DFT-r2SCAN predicts that ThPd (space group Pnma) has a ρλ figure of merit along the worst transport axis of 18.4 ×10⁻¹⁶ Ω m².

r2SCAN+U gives Na3MoO4 (space group Pmn21) a ρ of 3.07 g/cc and a ΔE vs. competing phases of 60 meV/atom.

HSE12+SOC gives BaMgSe2 (space group P63/mmc) a C13 of 29.42 GPa, a C33 of 101.7 GPa, a C44 of 26.56 GPa, a Voigt-Reuss-Hill Poisson ratio ν_VRH of 0.293, a polycrystalline longitudinal sound velocity of 4.071 km/s and a transverse sound velocity v_t of the polycrystalline aggregate of 2.203 km/s.

DFT-r2SCAN predicts that FeSeS (space group P21/c) (evaluated at temperature T = 600 K) has a frequency ω at which the normalized cumulative κ_L of 100 nm grains reaches 50% of 123 cm^-1 and a frequency ω at which the normalized cumulative κ_L of 100 nm grains reaches 90% of 236 cm^-1.